Simulation summary

- interfacial Pt_Ti in the C49-TiSi2(010)/Si(001) contact, 2D concentration of 0.84×10¹⁴ atoms per cm²: r2SCAN (remark: another sort of site lies lower; an idealized interface; this method failed its lab check) shift of the electron barrier (doped less clean) 0.13 eV
- interstitial F at the TiSi(001)/Si(111) interface, 2D concentration of 1.95×10¹⁴ atoms per cm²: HSE06 (remark: another sort of site lies lower; an idealized interface; the same calculation in r2SCAN failed its lab check) shift of the electron barrier (doped less clean) -0.28 eV
- substitutional Al on the Si site at the Ti5Si3(10-11)/Si(001) interface, 2D concentration of 1.69×10¹⁴ atoms per cm²: r2SCAN (remark: another sort of site lies lower; a nearly equal site gives another shift; an idealized interface; this method failed its lab check) shift of the electron barrier (doped less clean) 0.39 eV
- B_Si substitutional impurity at the CoSi2(110)∥Si(110) interface, 2D concentration of 0.8×10¹⁴ atoms per cm²: r2SCAN (remark: another sort of site lies lower; the Fermi level reaches a band edge; an idealized interface; this method failed its lab check) shift of the electron barrier (doped less clean) 0.22 eV
- C substituting for As at the As-terminated ErAs(001)/GaAs(001) interface, 2D concentration of 1.56×10¹⁴ atoms per cm²: HSE06 (remark: the Fermi level reaches a band edge; a coarse k-mesh; an idealized interface; the same calculation in r2SCAN failed its lab check on Si and Ge) shift of the electron barrier (doped less clean) 0.02 eV
- O substituting for N at the Pd(001)/GaN(0001) interface, 2D concentration of 1.42×10¹⁴ atoms per cm²: r2SCAN (remark: a lone dopant may differ; an idealized interface; this method failed its lab check on Si and Ge) shift of the electron barrier (doped less clean) -0.13 eV
- indium substitution for gallium at the NiAl(001)/GaAs(001) interface, 2D concentration of 1.56×10¹⁴ atoms per cm²: HSE06 (remark: a coarse k-mesh; an idealized interface; the same calculation in r2SCAN failed its lab check on Si and Ge) shift of the electron barrier (doped less clean) -0.01 eV
- P in place of Si at the interface of NiSi(212) on Si(001), 1.69×10¹⁴ per cm²: r2SCAN (remark: a nearly equal site gives another shift; an idealized interface; this method failed its lab check) shift of the electron barrier (doped less clean) -0.14 eV